r²SCAN+rVV10 gives glassy B-Si-H (28 at.% Si and 17 at.% H, balance B, density 1.849 g/cm³) (remark: a learned potential made the glass) a P of -2.3 GPa.